Sr<sub>2</sub>Ga<sub>2</sub>TiTa<sub>2</sub>O<sub>10</sub> in Imm2
functional: DFT (r2SCAN)
unit-cell volume (Z = 2): 496.7 Å³

C11b molybdenum digermanide
functional: PET-OMat-S (machine-learned potential)
unit-cell volume (6 atoms): 92.29 Å³